Computed values

Compound  Space group  System  Functional  Remark  Result
tetragonal FePtSb2Ti2  I-42d, No. 122  -  r²SCAN  -  vibrational free energy at 50 K 35 meV/atom; vibrational free energy at 100 K 33 meV/atom; vibrational free energy at 200 K 17 meV/atom; vibrational free energy at 298 K -10 meV/atom; vibrational free energy at 600 K -132 meV/atom; vibrational free energy at 1000 K -355 meV/atom
tetragonal GaLa5Pd2  I4/mcm, No. 140  -  r²SCAN  -  partial DOS of La 5d states at EF per eV and La atom 0.65; partial DOS of La 4f states at EF per eV and La atom 0.074; partial DOS of Pd 4d states at EF per eV and Pd atom 0.087; partial DOS of Ga 4s states at EF per eV and Ga atom 0.020; partial DOS of Ga 4p states at EF per eV and Ga atom 0.41
Sn2SO3  R-3m  -  GGA-PBEsol  -  longitudinal wave velocity of the polycrystalline aggregate 5.105 km s⁻¹; polycrystalline transverse sound velocity 2.932 km s⁻¹; ΘD (elastic) 380.9 K
I-42m Cu2CdGeSe4(001) on P4/nmm Bi2OS2(001)  -  -  r2SCAN+rVV10 with HSE06 band edges  -  VBO (Cu2CdGeSe4 relative to Bi2OS2) 0.838 eV; CBO (Cu2CdGeSe4 relative to Bi2OS2) 0.727 eV
monoclinic LaPt3Si2  C2/m, No. 12  -  r²SCAN  -  stiffness matrix element C11 209 GPa; stiffness matrix element C12 128 GPa; stiffness matrix element C13 141 GPa; stiffness matrix element C22 216 GPa; stiffness matrix element C23 98.6 GPa; stiffness matrix element C33 202 GPa
C24H30O18P6Tb2  P-1  -  r2SCAN+rVV10  -  shear modulus 9.1 GPa; Young's modulus (Y) 23.5 GPa; Poisson's ratio 0.29; mass per unit volume 2.25 g cm⁻³; bulk modulus B 17.4 GPa; universal anisotropic index 2.4
Tl3Pb2UTe6  C2/m  -  r2SCAN+rVV10 shifted to the HSE06 gap  -  computed absorption threshold measured from the band-gap energy 0.18 eV; direct absorption edge (α = 10 μm⁻¹) 1.05 eV; direct contribution to the absorption coefficient at 589 nm 16 per μm; ideal solar cell efficiency η (thickness L = 0.5 μm, direct absorption) 22.1 %
orthorhombic FeZn2  Cmcm, No. 63  -  r²SCAN  -  atomic volume 13 Å³ per atom
C9H6CoN6O2  C2/m  -  r2SCAN+rVV10  -  energy above the convex hull 270 meV/atom; cohesive energy of the solid 5.20 eV atom⁻¹; mass per unit volume 1.92 g cm⁻³
tetragonal Ga2Nb3  P4/mbm, No. 127  -  r²SCAN  -  root-mean-square displacement of niobium along the c axis at 298 K 0.058 Å; u_rms,⊥c(Nb, 298 K) 0.062 Å; root-mean-square displacement of gallium along the c axis at 298 K 0.066 Å; u_rms,⊥c(Ga, 298 K) 0.060 Å
orthorhombic MgO4RhSc(001) surface  Imma, No. 74  terminated by half a plane of Mg over Rh2O4, from the bulk band edges  r²SCAN  -  conduction band minimum below the vacuum level 2.6 eV
triclinic C7H8AgN3O4  P-1, No. 2  -  r2SCAN+rVV10  -  computed E_gap 1.7 eV
CuFeS4  P2/m  -  r²SCAN  -  ħω_p 2.41 eV; RMS Fermi velocity 2.97 ×10⁵ m/s; figure of merit ρ0λ 27.9 ×10⁻¹⁶ Ω m²; minimum plasma frequency 2.16 eV; largest intraband plasma frequency 2.63 eV; ρλ product along the best axis 24.7 ×10⁻¹⁶ Ω m²
orthorhombic Bi3Mg4SbSr2  Amm2, No. 38  -  PBEsol+D3(BJ)  -  computed E_gap 0.0 eV
hexagonal Cu2In3Mg3Rh  P-62m, No. 189  -  r²SCAN  -  reflectance at 450 nm 67 %; reflectance at 550 nm 64 %; reflectance at 633 nm 65 %; reflectance at 650 nm 68 %
orthorhombic Mg5Y  Cmmm, No. 65  under +3.6% shear between [001] and [100]  HSE  -  computed E_gap 0.0 eV
tetragonal LaLiMg2(112) surface  P42/mmc, No. 131  -  r²SCAN  -  surface energy 0.8 J/m^2
calcite-type CCoO3  -  -  r2SCAN+U  -  average electron effective mass 3.20 m_0
Cs5NiAs2  Cmcm  -  HSE  -  largest absolute integrated magnetization in any Ni atomic sphere 0.93 μ_B
glassy 51SiO2·49MgO  -  -  r2SCAN+rVV10  a learned potential made the glass; this method failed its lab check; its conductivities tend to be low  Allen–Feldman thermal conductivity κAF at T = 100 K 0.499 W/mK; Allen–Feldman thermal conductivity κAF at T = 150 K 0.728 W/mK; Allen–Feldman thermal conductivity κAF at T = 200 K 0.885 W/mK; Allen–Feldman thermal conductivity κAF at T = 250 K 0.993 W/mK; Allen–Feldman thermal conductivity κAF at T = 400 K 1.17 W/mK; Allen–Feldman thermal conductivity κAF at T = 500 K 1.23 W/mK
tetragonal yttrium disilicide (001) grown on tetragonal niobium arsenide (001)  -  -  r2SCAN+rVV10  -  shortest interfacial contact distance 2.47 Å
tetragonal BaPTa  P4/nmm, No. 129  -  r2SCAN+rVV10  -  ρλ figure of merit along the worst transport axis 100 ×10⁻¹⁶ Ω m²
monoclinic BiMg2P3Si2  C2, No. 5  -  r²SCAN  -  softest optical mode frequency at q = 0 (negative if unstable) 85.00 cm-1
Sr2Cu(PO4)2  C2/m  (001) surface, ending in O over O and Sr, from the bulk band edges  HSE  -  valence band maximum below the vacuum level 7.4 eV